DFT results

Within DFT (PBE), Y2In in P6_3/mmc is found to have a compression modulus of 54 GPa.
Ag3Bi5I12 in R3 (no spin) was studied in r2SCAN meta-GGA, where its ρ_calc equals 5.88 g/cm3 and its cohesive energy (E_coh) equals 2.13 eV atom⁻¹.
Within DFT (PBEsol), NdScNiAs2 in P6_3mc is found to have a full-QHA αV/3 at 300 K (PBEsol) of 11.0 10⁻⁶/K and a magnitude ratio of negative to positive mode contributions to the CTE at 300 K (PBEsol) of 0.0 %.
Ba2YAgO5 in P4/mmm was studied in G0W0 with the Bethe-Salpeter equation (from r2SCAN) (remark: estimated for the indirect exciton, with the direct one at 2.80 eV), where its calculated optical gap E_opt from G_0W_0 plus the Bethe-Salpeter equation equals 2.66 eV.
Within r2SCAN meta-GGA, Cs2CrO3 in Cmcm is found to have a ρ_calc of 5.27 g/cm3 and a cohesive energy (E_coh) of 4.15 eV atom⁻¹.
Within DFT (PBEsol), Th2MgTe in Fm-3m is found to have a ρ_calc of 9.19 g/cm3 and a total DOS at the Fermi energy of 0.90 per eV per atom.
Within HSE06 hybrid DFT, Ca4Bi2Te in Cc is found to have a calculated band gap of 1.6 eV.
PbLa2Se4 in I-42d was studied in HSE06 hybrid DFT, where its calculated band gap equals 2.4 eV. In the lab, PbLa2Se4 (I-43d) shows a band gap of 1.26 eV (p-type).
Cs2PtP2 in Cmcm was studied in DFT (PBE), where its calculated lowest direct bandgap equals 1.11 eV.
Within PET-OMAD-S (machine-learned potential), LaLiSi in P6_3/mmc is found to have a lowest zone-center optical phonon frequency (negative if imaginary) of -109.9 cm-1.
Within PBEsol+D3, a sheet of rhombohedral bismuth(III) selenide (thickness of 2 layers) is found to have an energy of cleavage of 0.5 J m-2.
TlPb2O2Br(1 0 0) surface in P2_1/m was studied in HSE06, with the vacuum from r2SCAN+rVV10, where its surface HSE06-calculated ionization energy (IE) equals 4.84 eV and its HSE06 electron affinity of the most stable surface equals 2.59 eV.
Within r2SCAN meta-GGA, BaPbTi2O6 in R3m is found to have a formation energy per atom of -3.0 eV atom⁻¹.
Within DFT-LDA, beryllium oxide (BeO) in P4_2/mnm is found to have a relative energy vs. the wurtzite polymorph of 24.54 meV/atom.
LaTiOsO6 in P312 was studied in r2SCAN meta-GGA, where its site magnetic moment (max.) equals 1.38 Bohr magnetons, its magnetization equals 0.00 T and its min(E_non-FM) − EFM equals -7.2 meV per magnetic atom.
AgIrF7 in C2/m was studied in r2SCAN meta-GGA, where its ρ_calc equals 4.35 g/cm3, its signed distance to the hull of all other phases (positive above) equals 54 meV/atom and its cohesive energy (E_coh) equals 3.31 eV atom⁻¹.